First-principles data

Compound	Space group	Theory	Remark	Energy of mixing ΔE_mix (reference states: Ti₃MoGa₂ and Hf₃MoGa₂, both in space group Cmmm) [meV/atom]
Ga₄Mo₂TiHf₅	Cm, no. 8	vdW-DF2	doubtful: it includes the strain energy of another functional's geometry	15.66